Simulation summary

Zr3Te4 (P63/m, #176) by HSE → computed band-gap energy 0.00 eV
CsAuS (Cmcm, #63) by vdW-DF3-opt2 → computed band-gap energy 1.83 eV
GeSi5C5Sn (P3m1, #156) by HSE → computed band-gap energy 0.00 eV
Li2FeF6 (P42/mnm, #136) by HSE → computed band-gap energy 2.42 eV
Nd3Cu3Sb4 (I-43d, #220) by r²SCAN (remark: 4f levels left out) → computed band-gap energy 0.33 eV
ScPdIn2 (C2/m), (110) surface, 11.2 Å film by HSE12 → computed band-gap energy 0.00 eV
InNbO4 (P2/c) by HSE → computed band-gap energy 4.81 eV
CsTlAg2Cl4 (I222, #23) by HSE → computed band-gap energy 3.34 eV
Ag2WS4 (I-42m, #121) by DD-r2SCANH → computed band-gap energy 2.44 eV
ZrFe6Ge4 (R-3m, #166) by HSE → computed band-gap energy 0.00 eV
Cu3WO6 (Pa-3, #205) by HSE → computed band-gap energy 3.51 eV
NbSn2S4Se2 (C2/m, #12), nanosheet, 3 monolayers by TM → computed band-gap energy 0.00 eV